{"compound": "CaCoN", "space_group": "P42/mmc", "system": "double counting: fixed, bands: r2scan, kelvin: 600, wavelength: 5000", "method": "r2SCAN+DMFT at 600 K with no U on the anions and a fixed double counting, paramagnetic, from the conductivity under 0.5 eV", "remark": "as a metal, which may be false", "DMFT plasma frequency from the optical conductivity below 0.5 eV [eV]": 4.02}